Computed values

PBE predicts that TaNbRu2 in #123 has a conventional cell volume of 64.27 Å³ and a number of atoms in the cell of 4.
r2SCAN predicts that double perovskite Ca2LuTaO6 has a conventional cell volume (Z = 2) of 255.8 Å³.
r2SCAN gives orthorhombic WSnO4 a conventional cell volume of 330.7 Å³, a number of atoms in the cell of 24 and a volume per atom of 13.78 Å³.
PBEsol gives CuCdGaS3 in #8 a conventional cell volume (Z = 2) of 242.8 Å³.
PET-OMat-S (machine-learned potential) predicts that Ga5P2As2Sb in I-4m2 has a conventional cell volume of 474.7 Å³ and a number of formula units Z of 2.
r2SCAN gives NiB in Cmcm a conventional cell volume of 63.19 Å³ and a number of atoms in the cell of 8.
r2SCAN predicts that TaRhPt2 in I4/mmm has a conventional cell volume of 121.5 Å³ and a number of atoms in the cell of 8.
r2SCAN gives CsNa2AuO2 in #58 a conventional cell volume of 239.0 Å³ and a number of formula units Z of 2.
PET-OMat-S (machine-learned potential) gives CdSeO4 in Pmn21 a conventional cell volume (Z = 2) of 173.7 Å³.
GFN1-xTB (tight binding) gives Al7NAs6 in #146 a conventional cell volume (hexagonal axes) of 832.3 Å³ and a number of formula units Z of 3.
SevenNet-0 (machine-learned potential) gives RhAgF6 in R-3 (remark: doubtful: it relaxed to a cell whose proportions differ from the given one's by over 8%) a conventional cell volume (hexagonal axes) of 370.5 Å³ and a number of formula units Z of 3.
PBE gives ferroelectric LiTaO3 in #161 a conventional cell volume (hexagonal axes) of 327.6 Å³ and a number of atoms in the cell of 30.
MACE-MPA-0 (machine-learned potential) predicts that HfO2 in #29 has a conventional cell volume of 134.9 Å³, a number of atoms in the cell of 12 and a volume per atom of 11.25 Å³.
revPBE gives Li2CdPb in #225 a conventional cell volume of 335.0 Å³, a number of formula units Z of 4 and a volume per atom of 20.93 Å³.
SevenNet-0 (machine-learned potential) predicts that MgTaRu2 in #123 has a conventional cell volume of 63.72 Å³, a number of formula units Z of 1 and a volume per atom of 15.93 Å³.
r2SCAN+rVV10 predicts that C6H4BaN2O5 in #2 has a conventional cell volume of 407.5 Å³ and a number of formula units Z of 2.
optB88-vdW gives NbZn2Sn in #123 a conventional cell volume (Z = 1) of 69.28 Å³.
r2SCAN gives LaTlS2 in R-3m a conventional cell volume (hexagonal axes) of 352.1 Å³ and a number of formula units Z of 3.
r2SCAN gives Nb2Cr3Ru in #166 a conventional cell volume (hexagonal axes) of 253.9 Å³ and a number of atoms in the cell of 18.
SevenNet-l3i5 (machine-learned potential) gives Ta3NbNi4Ga4 in #215 a conventional cell volume of 188.1 Å³ and a number of formula units Z of 1.
MACE-MPA-0 (machine-learned potential) predicts that Ge9Si in #82 has a conventional cell volume of 460.0 Å³, a number of formula units Z of 2 and a volume per atom of 23.00 Å³.
MACE-MPA-0 (machine-learned potential) gives LaAuZnGa2 in #119 a conventional cell volume of 206.9 Å³, a number of formula units Z of 2 and a volume per atom of 20.69 Å³.
r2SCAN+rVV10 gives TlAlTe2 in #12 a conventional cell volume (16 atoms) of 531.8 Å³.
WC predicts that BaPdAlSi2 in #107 has a conventional cell volume of 203.7 Å³ and a number of formula units Z of 2.
MACE-MPA-0 (machine-learned potential) gives Mn4Fe3CoAl4 in #107 a conventional cell volume of 285.8 Å³ and a number of atoms in the cell of 24.
MACE-MPA-0+D3(BJ) (machine-learned potential) gives Sn4Se5S3 in #8 a conventional cell volume (24 atoms) of 583.4 Å³ and a volume per atom of 24.31 Å³.
PET-OMAD-S (machine-learned potential) gives Y3CuZn2Al3 in #189 a conventional cell volume (9 atoms) of 173.2 Å³.
r2SCAN gives RuO2 in P42/mnm a conventional cell volume of 62.94 Å³ and a number of atoms in the cell of 6.
r2SCAN+rVV10 predicts that Ba2TeSe3 in #1 has a conventional cell volume of 209.3 Å³ and a number of atoms in the cell of 6.
EAM (force field) predicts that PdAu2 in #63 has a conventional cell volume (Z = 4) of 194.5 Å³.
r2SCAN+U predicts that NaCeScCl6 in #15 has a conventional cell volume of 992.9 Å³ and a number of atoms in the cell of 36.
r2SCAN+rVV10 predicts that Rb2Sn2O3 in #166 has a conventional cell volume (hexagonal axes) of 475.2 Å³ and a number of atoms in the cell of 21.